DFT-r2SCAN gives Ca2CoC [I-42d] a Fermi-level density of states of 0.12 per eV per atom.
DFT-r2SCAN predicts that CdCr4Se8 [F-43m] has a Fermi-level density of states of 0.19 per eV per atom.
DFT-r2SCAN predicts that Ni2RuPt [P4/mmm] has a Fermi-level density of states of 0.77 per eV per atom.
DFT-r2SCAN predicts that LiPtAl2 [#225] has a Fermi-level density of states of 0.23 per eV per atom.
DFT-r2SCAN gives SrY3In2 [#26] a Fermi-level density of states of 0.52 per eV per atom.
DFT-r2SCAN gives Au3Bi [#59] a Fermi-level density of states of 0.38 per eV per atom.
DFT-r2SCAN gives Sr2PtAu [#123] a Fermi-level density of states of 0.46 per eV per atom.
r2SCAN+rVV10 predicts that Ba2RhSb [#38] has a Fermi-level density of states of 0.26 per eV per atom.
DFT-r2SCAN gives Zr2CuGe [#11] a Fermi-level density of states of 0.75 per eV per atom.
DFT-r2SCAN predicts that SrCu5Al7 [#44] has a Fermi-level density of states of 0.23 per eV per atom.
DFT-r2SCAN predicts that Ti3NiPt2Ga2Al [#38] has a Fermi-level density of states of 0.23 per eV per atom.
DFT-r2SCAN predicts that YSc2Zn2 [#127] has a Fermi-level density of states of 0.65 per eV per atom.